First-principles data

compound  space group  method  cell volume [Å³]  number of formula units Z  volume per atom [Å³]
CuAuAl2Te4  I-42m, no. 121  r2SCAN+rVV10  452.0  2  28.25